According to HSE06 hybrid DFT, rhombohedral Ca3 Ga6 Mg1 O14 in R3m, #160 has a ΔHf of -2.22 eV/atom.
At the r2SCAN with HSE06's shift level, melt-quenched amorphous GeTeS (atomic ratio Ge:Te:S = 13:52:35) (remark: a learned potential made the glass) shows a refractive index at a wavelength of 1550 nm of 3.472.
According to r2SCAN+rVV10, YNiSb(110) on top of RuSb2(110) has a work of interfacial separation of 1.81 J m-2, a minimum distance across the interface d_min of 2.51 Å and an interfacial dipole of -0.75 eV.
At the r2SCAN with HSE06 band edges level, a vacant Ca site (Va_{Ca}) in cubic Ca3 O4 Sr1 in Pm-3m, #221 shows an E_ZPL (electron capture, initial charge -1) of 3.86 eV, a dFC (electron capture, initial charge state -1) of 0.79 eV, a mean energy of the phonons coupled to electron capture by a center of charge -1 of 48 meV, a lower-bound Huang-Rhys factor for capture of an electron by the defect with charge -1 of 16.4, a classical barrier for nonradiative electron capture in the -1 charge state of 3.01 eV and a luminescence peak if a centre of charge -1 captures an electron radiatively of 3.08 eV.
According to r2SCAN meta-GGA, hexagonal Nb4 S8 Ti1 in P63/mmc, #194 has a shortest Nb–S distance of 2.45 Å and a shortest Ti–S distance of 2.45 Å.
At the r2SCAN meta-GGA level, tetragonal Ir3 Li1 Pu4 in I4/mcm, #140 shows a bulk modulus K of 97 GPa.
At the r2SCAN+rVV10 level, K2NaInAs2 in Ibam shows a high-frequency edge of the phonon DOS of 223 cm-1, a frequency of the highest longitudinal optical (LO) mode at the Γ point of 223 cm-1, a centroid of the phonon DOS of 125 cm-1, a TD derived from the average phonon frequency of 239 K, a maximum phonon gap of 0 cm-1 and a zero-point energy of 23.2 meV/atom.
According to r2SCAN+rVV10, AgMg(110) on top of SrO(110) (rock salt structure) (remark: this method failed a lab check: a work of adhesion's change between two substrates) has a work of separation (WoS) of 1.38 J m-2, a min(W_sep, 2γ_metal) of 1.38 J m-2 and an equilibrium contact angle of 74.5 deg.